Simulation summary

formula  symmetry  case  theory  remark  result
Sr2IrPtGa4  Amm2, orthorhombic  +0.75% isotropic strain within the (001) plane  DFT-r2SCAN  -  electronic density of states near the Fermi level (within about 0.2 eV) 0.406 states/eV per atom; strain-induced change in total energy 0.977 meV per atom; average in-plane stress (tensile positive) 1.188 GPa
SrWF6  P-1, triclinic  temperature: 300 K  r2SCAN+U  -  isochoric heat capacity per unit volume 2.27 MJ/(m³ K)
(NH4)3Al2(PO4)3  C2/c, monoclinic  -  DFT-r2SCAN  -  calculated E_g 5.65 eV
Co2Ag2Cu3  I4mm, tetragonal  -  DFT-HSE06  -  electronic density of states near the Fermi level (within about 0.2 eV) 0.310 states/eV per atom; spin polarization near E_F -27.64 %; maximum spin magnetic moment on a single atom 2.363 Bohr magnetons
TiNbCrMn  F-43m, cubic  -  DFT-r2SCAN  -  volume scaling exponent of the magnetic moment 3.79; bulk modulus of elasticity 153 GPa
HfAs2  Pnma, orthorhombic  -  r2SCAN, from the optical spectrum  -  free-carrier plasma frequency ω_p 1.67 eV
Ga3BN2P2  P-4m2, tetragonal  -  DFT-r2SCAN  doubtful  direction-averaged hole mass m_h (harmonic mean) 0.283 m0
WMo2C3  Cm, monoclinic  -  BEEF-vdW  -  electronic density of states near the Fermi level (within about 0.2 eV) 0.198 states/eV per atom
CaMg2Ni2  I4/mmm, tetragonal  -  DFT-r2SCAN  -  Ni 3d orbital occupancy per atom 9.1; Ni 3d-band center vs. E_F (occupied states) -1.48 eV
Mg3Pd2Cu  P4/mmm  -  DFT-r2SCAN  -  Pd 4d PDOS at E_F (states/eV/Pd atom) 0.20; Cu 3d PDOS at E_F (states/eV/Cu atom) 0.066
C13H13NOSe  P-1, triclinic  -  DFT-HSE06  -  calculated smallest direct band-gap energy E_g,dir 3.19 eV; calculated energy gap including spin-orbit interaction 3.17 eV
PdAuAgIn  I-4m2  -  DFT-r2SCAN  -  lowest Γ-point phonon frequency excluding acoustic modes (imaginary reported as negative) 86.25 cm-1
SrIrZn2  R3m, rhombohedral  -4.5% isotropic strain within the (0001) plane  DFT-HSE06  -  lowest Γ-point phonon frequency excluding acoustic modes (imaginary reported as negative) 52.17 cm-1
AgGa5Se4S4  P-42m  at 300 K  DFT-r2SCAN  -  cubic force at classical thermal amplitudes (% of harmonic) 18; four-phonon scattering as a percentage of all scattering of heat-carrying phonons 16; coherences' conductivity κ_C as a percentage of total lattice thermal conductivity 5
CuCoS2  P21/m  -  DFT-r2SCAN  -  convex hull distance ΔE_hull 58 meV per atom; energy of cohesion 4.03 eV/atom; ρ 4.84 g/cm3
tetragonal Ta2Ni(101)/cubic TiN(100), coincidence cell 2  -  -  r2SCAN+rVV10  -  work per unit area to separate the interface into two free surfaces 3.27 J/m2; closest atomic contact across the interface 2.01 Å; work function difference (Ta2Ni minus TiN) 1.64 eV
CsAuSe3  C2/c, monoclinic  free holes  r2SCAN+SOC  The undoped crystal's own electrons and holes change the coefficient by 10 μV/K or more up to 10¹⁸ per cm³ at 900 K, and the second set's often at heavier doping and lower temperature too. Those values hang on the gap, and on giving electrons and holes the same relaxation time. r2SCAN usually makes a gap too narrow. HSE06 gives these bands a gap of 1.71 eV  maximum PF/τ at 300 K with a Seebeck coefficient of at least 100 μV/K in magnitude 6.3 ×10¹⁰ W/(m K² s)
SrAl2(PO4)2F2  P212121, orthorhombic  temperature: 600 K  DFT-r2SCAN  -  frequency ω at which the normalized cumulative κ_L reaches 50% 101 cm-1; frequency ω at which the normalized cumulative κ_L reaches 90% 424 cm-1
Cu2In2S3Te  C2, monoclinic  -  PET-MAD-S 1.6+D3(BJ) (machine-learned potential)  -  polycrystalline shear modulus in the Voigt-Reuss-Hill approximation 22.70 GPa; E_VRH 61.08 GPa; Hill-averaged Poisson ratio 0.346; longitudinal sound velocity v_l (polycrystalline) 4.266 km s⁻¹; shear sound speed (polycrystalline) 2.072 km s⁻¹; Debye temperature derived from elastic moduli 244.5 K
Ir2YO6  P-31m, trigonal  -  DFT-r2SCAN  -  maximum spin magnetic moment on a single atom 0.747 Bohr magnetons
Fe3CoP2  Pmc21  -  r2SCAN+SOC  -  magnetic anisotropy energy density 0.87 MJ/m³; magnetic anisotropy energy (MAE) 0.12 meV per magnetic atom; magnetocrystalline anisotropy field μ₀H_A 2.4 T; magnetic hardness parameter κ 1.16; theoretical maximum energy product 162 kJ/m³; spin magnetization 0.90 T
Hf3NbO  Pm-3m, cubic  -  DFT-r2SCAN  -  Hf 5d orbital occupancy per atom 2.8; Hf 5d-band center vs. E_F (occupied states) -2.15 eV; Nb 4d orbital occupancy per atom 4.3; Nb 4d-band center vs. E_F (occupied states) -1.62 eV; O 2p orbital occupancy per atom 4.7; O 2p-band center vs. E_F (occupied states) -7.92 eV
NiPd5Al6  Immm  -  DFT-r2SCAN  -  DOS at the Fermi level 0.32 per eV per atom
Ba2NiZrS5  Cmc21, orthorhombic  -  r2SCAN+rVV10  -  occupied S 3p band center relative to the valence band maximum -2.85 eV
RaYCuFeO5  P4mm, tetragonal  -  r2SCAN+U  -  ρ 7.13 g/cm3; ΔH_f (incl. SOC) -2.441 eV/atom
VSn  P6/mmm  -  DFT-r2SCAN  -  volume scaling exponent of the magnetic moment 2.70; bulk modulus of elasticity 83.7 GPa
CdCrO4  Cmcm  at 300 K  DFT-r2SCAN  -  50% thermal conductivity accumulation frequency at 100 nm grain size 57 cm-1; 90% thermal conductivity accumulation frequency at 100 nm grain size 184 cm-1
Ca2TaN3  Cmc21, orthorhombic  temperature: 600 K  DFT-r2SCAN  -  lattice contribution to the thermal conductivity 7.1 W/m·K; κ_lat without phonon-isotope scattering 7.1 W/m·K; lattice thermal conductivity including grain-boundary scattering (100 nm grains) 4.7 W/m·K; lattice thermal diffusivity 3.0 mm²/s; isochoric heat capacity per unit volume 2.36 MJ/(m³ K); anharmonic phonon line width in % of frequency (heat-capacity-weighted average) 2.8
CaScNi10  Pmmm, orthorhombic  -  DFT-r2SCAN  -  mean atomic volume 12.9 Å3/atom
NbV6Mo3  P21/m  -  DFT-r2SCAN  -  magnetic moment 0.15 μB/atom
Hf4C3Cl2  P-3m1  -  DFT-r2SCAN  -  bulk modulus B_0 61 GPa
NiRh3 (10-10) surface  P63/mmc, hexagonal  -  DFT-r2SCAN  -  work function Φ 4.89 eV